Simulation summary

At the PBEsol+DMFT level, Pt1 Ru1 Sc1 Sn1 in I-4m2, No. 119 shows a Sommerfeld coefficient of 2.664 mJ/(mol K²).